Computed values

trigonal Y6MgSi2S14 [No. 143] was studied in r2SCAN shifted to the HSE06 gap, where its refractive index in the long-wavelength limit equals 2.50, its optical permittivity ε_opt equals 6.23, its real part of the complex refractive index at 589 nm equals 2.63, its optical anisotropy Δn in the long-wavelength limit equals 0.003, its birefringence at a wavelength of 589 nm equals 0.001 and its constringence equals 15.
cubic LaV2Al20 [No. 227] was studied in r2SCAN, where its lanthanum phonon band centre equals 120 cm⁻¹, its vanadium phonon band centre equals 264 cm⁻¹ and its aluminum phonon band centre equals 241 cm⁻¹.
Within HSE06, GaAl4As5 [I-4m2] (-1% uniaxial strain along [110]) is found to have an effective mass of electrons of 0.32 m_0.
tetragonal Hf2Zr8MnSb5 [No. 97] was studied in r2SCAN, where its largest sphere-integrated spin magnetic moment equals 3.63 μB.
Within r2SCAN with HSE06 band edges, a film of YH2 on 3C-SiC(110) (remark: this method failed its lab check) is found to have a Schottky barrier height for electrons of 0.43 eV and a Schottky barrier height for holes of 1.79 eV.
Cs2TiSe3 [Cmcm] (+1% biaxial strain in the (010) plane) was studied in PBEsol, where its lowest Γ-point phonon frequency excluding acoustic modes (imaginary reported as negative) equals 32.62 cm⁻¹.
tetragonal thallium monosulfide [No. 140] was studied in HSE06 with spin-orbit coupling, where its valley splitting energy at the top of the valence band with the HSE06 hybrid functional equals 0.000 meV, its Rashba contribution to the spin texture at the conduction band edge (HSE06) equals 0.00 % and its HSE06 Rashba fraction of the VBM spin texture equals 0.00 %.
Within r2SCAN with HSE06 band edges, the vanadium self-interstitial in zircon-type BVO (remark: further charges may be stable) is found to have a (5+/4+) transition level above the valence band of 1.46 eV, a (5+/4+) transition level below the conduction band of 2.28 eV, a (4+/3+) transition level above the valence band of 1.75 eV, a (4+/3+) transition level below the conduction band of 1.99 eV, a (3+/2+) triple donor level above the valence band of 2.32 eV and a (3+/2+) triple donor level below the conduction band of 1.42 eV.
Within r2SCAN, monoclinic Na2BaSi2O6 [No. 4] (remark: signs depend on the cell's orientation) is found to have an e14 coefficient of 0.01 C/m2, an e16 coefficient of 0.19 C/m2, an e21 coefficient of 0.20 C/m2, an e22 coefficient of -0.06 C/m2, an e23 coefficient of -0.03 C/m2 and an e25 coefficient of 0.03 C/m2.
Within r2SCAN+rVV10 and r2SCAN, PbFCl-type barium fluoroiodide is found to have a Frohlich constant for electrons of 2.85, a binding energy of the electron polaron of 73 meV, an electron effective mass including polaronic renormalisation of 0.86 m_0, a hole Fröhlich coupling constant of 5.19, a polaron binding energy for holes of 137 meV and an average longitudinal optical (LO) phonon energy of 25 meV.
Within r2SCAN+rVV10, 2L-LaOI (remark: this method failed a lab check: normal stiffness) is found to have an out-of-plane interlayer stiffness of 29.6 GPa/nm.
Within r2SCAN, the (001) surface plane of chalcopyrite zinc silicon arsenide (a half layer of As termination above ZnSi, from the bulk band edges) is found to have a surface electron affinity (EA) of 4.0 eV.
tetragonal Mg2In9Bi [No. 123] was studied in r2SCAN, where its intraband plasma frequency equals 6.92 eV, its root-mean-square Fermi velocity equals 10.4 ×10⁵ m/s, its ρλ equals 11.4 ×10⁻¹⁶ Ω m², its lowest Drude plasma frequency equals 6.18 eV, its ωp,max equals 7.26 eV and its resistivity scaling figure of merit ρλ for the best axis equals 10.5 ×10⁻¹⁶ Ω m².
Within r2SCAN, tetragonal Sr2RhAuC [No. 123] is found to have a CIE 1976 lightness of 76, an a* (CIELAB colour) of -4, a b* value of 11 and a chroma C* of 12.
ZrIrRhIn [I-4m2] was studied in PBEsol, where its formation enthalpy equals -0.7 eV per atom.
Within r2SCAN, orthorhombic NbPd3Pt5 [No. 44] is found to have a volume of 15 Å3/atom.
Within r2SCAN+SOC, free carriers (electrons) in triclinic ordered SnSe1.5S0.5 [No. 2] (remark: The undoped crystal's own electrons and holes change the coefficient by 10 μV/K or more up to 10¹⁸ per cm³ at 600 K and up to 10¹⁹ at 900 K, and the second set's often at heavier doping and lower temperature too. Those values hang on the gap, and on giving electrons and holes the same relaxation time. r2SCAN usually makes a gap too narrow. HSE06 gives these bands a gap of 1.06 eV) is found to have a thermopower at 600 K for a doping level of 1e+18 cm⁻³ of -543 μV K⁻¹, a thermopower at 600 K for a doping level of 1e+19 cm⁻³ of -362 μV K⁻¹, a thermopower at 600 K for a doping level of 1e+20 cm⁻³ of -176 μV K⁻¹ and a thermopower at 600 K for a doping level of 1e+21 cm⁻³ of -47 μV K⁻¹.
monoclinic Mg8PdGa2 [No. 12] was studied in r2SCAN, where its elastic stiffness constant C46 equals -3.7 GPa.
Li4Br3F [Pmn21] was studied in r2SCAN, where its energy spacing of the two uppermost valence bands equals 0.00 eV.
Within r2SCAN+U, triclinic Ca2FeAl2Si4BO16 [No. 2] is found to have a Pugh's ratio B/G of 1.75, a vl of 8.14 km/s, a shear wave velocity of 4.63 km/s, a Debye sound velocity vD of 5.15 km/s, a Debye temperature of 693 K and a minimum lattice thermal conductivity of 2.0 W/m-K.
tetragonal Sc3AuC [No. 140] was studied in r2SCAN, where its occupation n_3d per Sc atom equals 1.8, its barycentre of the filled part of the Sc 3d band referenced to the Fermi energy equals -1.93 eV, its occupation n_5d per Au atom equals 9.6, its barycentre of the filled part of the Au 5d band referenced to the Fermi energy equals -4.77 eV, its occupation n_2p per C atom equals 3.6 and its barycentre of the filled part of the C 2p band referenced to the Fermi energy equals -2.28 eV.
Within r2SCAN+rVV10 with HSE06 band edges, AlF3(11-20) with a B(11-20) overlayer is found to have a VBM of B relative to AlF3 of 8.30 eV and a CBM of B relative to AlF3 of -0.40 eV.
a film of NbPd3 on diamond(100) was studied in r2SCAN with HSE06 band edges (remark: this method failed its lab check), where its Schottky barrier height for electrons equals 4.04 eV and its Schottky barrier height for holes equals 1.26 eV.
Within PBE, FeB-type hafnium monosilicide is found to have a formation enthalpy of -0.8 eV per atom. Measurements on it find a formation enthalpy of -34 kcal/mol, or -0.737 eV/atom (298 K, listed as formation energy).